First-principles data

DFT-r2SCAN run on Ba2Ag in Pnma, No. 62 finished: cell volume = 567.7 Å³, number of formula units Z = 4